Formula & Space group & Case & Method & Remark & Result & experiment \\
\hline
Al$_5$CuPdLa & #44 & - & r²SCAN & - & shear modulus G 58.8 GPa; Young's modulus 147 GPa; Poisson's ratio (μ) 0.25; density ρ 5.10 g/cm³; bulk modulus B 99.2 GPa; universal elastic anisotropy index 0.13 & - \\
Li2CaSiO4 & I-42m & temperature: 300, mass of: Si, mass: 72.6 & Boltzmann equation in r2SCAN, with Si's mass set to 72.6 & - & r2SCAN Boltzmann-transport lattice thermal conductivity κ$_{lat}$ at 300 K, averaged over x, y and z, with the mass of one element artificially changed 8.42 W m-1 K-1; maximum directional κ$_L$ at 300 K from the r2SCAN phonon Boltzmann transport equation with one element's mass modified 9.55 W m-1 K-1; lowest directional κ$_L$ at 300 K (r2SCAN, phonon BTE, mass of one element altered) 6.18 W m-1 K-1; ratio of κ$_{ph}$ along the most conductive direction to that along the least conductive at 300 K with one element assigned a different mass (Boltzmann transport, r²SCAN meta-GGA) 1.55; κ$_{lat}$ (avg., isotopically pure, 300 K, r2SCAN-BTE, mass of one element modified) 8.58 W m-1 K-1; mean fractional linewidth ⟨Γ/ω⟩ at T = 300 K from the phonon BTE (r2SCAN, one element assigned a different mass) 1.70 % & - \\
Sr$_3$TeO$_4$Br$_2$ & #38 & - & r²SCAN & - & Te 5s orbital occupancy per atom 1.4; barycentre of the filled part of the Te 5s band referenced to the valence band edge E$_v$ -8.10 eV; Te 5p orbital occupancy per atom 2.0; barycentre of the filled part of the Te 5p band referenced to the valence band edge E$_v$ -3.80 eV; Br 4p orbital occupancy per atom 5.7; barycentre of the filled part of the Br 4p band referenced to the valence band edge E$_v$ -2.10 eV & - \\
tin sesquioxide & #148 & p-type transport & HSE06 + SOC & - & absolute Seebeck coefficient S(T = 600 K) at doping level N = 1e+18 cm⁻³ 532 μV/K; absolute Seebeck coefficient S(T = 600 K) at doping level N = 1e+19 cm⁻³ 335 μV/K; absolute Seebeck coefficient S(T = 600 K) at doping level N = 1e+20 cm⁻³ 156 μV/K; absolute Seebeck coefficient S(T = 600 K) at doping level N = 1e+21 cm⁻³ 65 μV/K & - \\
alpha-copper(II) iodate & - & - & r2SCAN and HSE06 & - & C$_{11}$ 82.3 GPa; C$_{12}$ 23.1 GPa; C$_{13}$ 33.2 GPa; C$_{22}$ 31.1 GPa; C$_{23}$ 33.9 GPa; C$_{33}$ 92.4 GPa & - \\
Ti$_2$Sc & #189 & - & r²SCAN & - & E$_{form}$ 0.08 eV atom⁻¹ & - \\
4H-silicon carbide & #186 & V$_\text{Si}$–Ge$_\text{Si}$ complex & r²SCAN & Ge_Si–v_Si(-4) may not be converged; Ge_Si–v_Si can rearrange into a lower defect; at or just beyond a band edge in HSE06 & (3-/4-) defect level above the top of the valence band 2.80 eV & - \\
ScAl$_3$N$_4$ (010) [wurtzite (11-20)]/Ta$_3$N$_5$ (110) heterojunction & - & - & r2SCAN+rVV10 with HSE06 band edges & - & valence band offset ΔE$_v$ (positive if lower in the substrate) -0.369 eV; conduction band offset ΔE$_c$ (positive if lower in the substrate) 2.44 eV & - \\
IrPd$_2$Te$_6$ & #162 & - & r2SCAN+rVV10 & - & monolayer strain on release from the crystal -3.6 %; layer-to-layer distance in the crystal 5.23 Å; closest interlayer contact distance 3.39 Å & - \\
Pb4CGe3 & P-4m2 & +3% biaxial strain in the (001) plane & rev-vdW-DF2 & doubtful: the result may have an error that comes from the set-up or the analysis & lowest optical phonon frequency at Γ (imaginary shown as negative) 21.32 cm-1 & - \\
Ag$_2$CuPd$_3$ & #65 & - & r²SCAN & - & minimum palladium–copper bond distance d$_{min}$ 2.63 Å; minimum palladium–silver bond distance d$_{min}$ 2.71 Å; shortest Ag–Ag distance 2.80 Å & - \\
laurionite-type lead hydroxybromide & - & - & HSE & - & calculated E$_g$^dir 4.16 eV; calculated E$_{gap}$ with SO coupling 3.77 eV; calculated spin-orbit-corrected direct band-gap energy 3.79 eV & - \\
Au$_3$Ag$_2$ & #12 & - & r²SCAN & - & mean atomic volume 17.4 Å³/atom & - \\
rhombohedral arsenic telluride & - & - & HSE06+D3 & - & calculated E$_g$^dir 0.28 eV; density ρ 6.83 g/cm³ & As2Te3 (monoclinic, C2/m): band gap 1.0 eV (0 K), density 6.25 g/cm³ \\
ordered Sc$_{0.25}$In$_{0.5}$Ga$_{0.25}$N & #12 & - & DD-RSH-CAM & - & calculated E$_g$^dir 2.401 eV & - \\
Si$_{29.9}$Al$_{10}$O$_{30.6}$N$_{29.4}$ glass & - & - & r2SCAN+rVV10 & a learned potential made the glass & vibrational specific heat (harmonic, T = 500 K) 0.972 J/(g K); vibrational specific heat (harmonic, T = 600 K) 1.04 J/(g K) & - \\